First-principles data

formula; space group; theory; remark; result
jacobsite (Mn ferrite); -; HSE06+D3; D3 may have made this false; "cell volume 604.8 Å³; number of formula units Z 8; volume per atom 10.80 Å³"
Mg5Se3Te2; R3m, no. 160; MACE-MPA-0 (machine-learned potential); -; "conventional cell volume (hexagonal axes) 896.3 Å³; number of formula units Z 3"
rubidium palladium fluoride (Rb2PdF6); Fm-3m, no. 225; r²SCAN; -; "unit cell volume 622.4 Å³; number of formula units Z 4"
ScVSi2; Pmn21; PET-OMAD-S (machine-learned potential); -; "volume of the conventional unit cell 119.9 Å³; number of atoms in the cell 8; volume per atom 14.99 Å³"
ZnS; P6422; PBE+D3(BJ); -; "unit cell volume 105.6 Å³; number of atoms in the cell 6"
cobalt manganese oxide (CoMnO2); Fd-3m, no. 227; r²SCAN+U; -; "volume of the conventional unit cell 657.9 Å³; number of atoms in the cell 64"
CuAl2O4; Fd-3m; optB88-vdW; -; "cell volume V 539.3 Å³; number of atoms in the cell 56; volume per atom 9.630 Å³"
In3As2Sb; I-4m2, no. 119; PBE+D3; -; "unit cell volume 375.9 Å³; number of formula units Z 2"